DFT results

In4Rh2LaBa (Amm2, no. 38)
functional: r2SCAN
E above hull: 33 meV atom⁻¹
cohesive energy Ec: 3.97 eV per atom
density of states at the Fermi level: 0.37 per eV per atom
unenhanced Sommerfeld coefficient γ: 6.96 mJ/(mol K²)
density ρ: 8.04 g/cm³

MnRu5Si4 (P4/mmm)
functional: r2SCAN
E above hull: 36 meV atom⁻¹
cohesive energy Ec: 5.93 eV per atom
density of states at the Fermi level: 0.28 per eV per atom
unenhanced Sommerfeld coefficient γ: 6.7 mJ/(mol K²)
density ρ: 8.87 g/cm³